DFT results

Within r2SCAN+rVV10, intermetallic HfPt8 (space group I4/mmm) is found to have a magnetic moment per atom of 0.00 Bohr magnetons per atom.

Within r2SCAN+U, Sr4CaYCu4Co2O14 (space group C2/m) is found to have a magnetic moment per atom of 0.30 Bohr magnetons per atom.

Within r2SCAN+U, h-gadolinium orthoferrite (remark: the magnetic order is undecided) is found to have a magnetic moment per atom of 0.00 Bohr magnetons per atom. In experiments on GdFeO3 (orthoferrite, Pnma), the saturation moment per atom is 0.0098 μB (in a saturating field, weak ferromagnetic moment of canted antiferromagnet).

Fe2ReIn (space group Cmcm) was studied in r2SCAN (remark: the magnetic order is undecided), where its magnetic moment per atom equals 1.37 Bohr magnetons per atom.

Within AM05, intermetallic Co2IrZn (space group P4/mmm) is found to have a magnetic moment per atom of 0.98 Bohr magnetons per atom.

iron cobalt germanide (Fe14CoGe) (space group Cmmm) was studied in r2SCAN, where its magnetic moment per atom equals 2.41 Bohr magnetons per atom.

Within r2SCAN, intermetallic Mn2Cu3 (space group I4/mmm) (constrained to the Mn2Au3 lattice) is found to have a magnetic moment per atom of 1.74 Bohr magnetons per atom.

Within r2SCAN+rVV10, Sr2CaGeN (space group P4/mmm) is found to have a magnetic moment per atom of 0.02 Bohr magnetons per atom.